Calculations on HfZn₅ [Cmmm] with r2SCAN yield a work of adhesion to MgO(001) by r2SCAN of 0.78 J/m². With r2SCAN, we obtain for Nb3AsTe3 [P63/m] a work of adhesion to MgO(001) by r2SCAN of 0.53 J/m² and a wetting ratio with MgO(001) by r2SCAN of 0.35.